r²SCAN+U gives AgV(SO4)2 in No. 12 a m_h at 5° to [100] of 2.3 mₑ, a b-axis hole effective mass of 2.5 mₑ and a m_h at 5° to the (001) plane normal of 11 mₑ.
r²SCAN predicts that AgInMo2O8 in No. 164 has a c-axis hole mass m_h,c of 15 mₑ.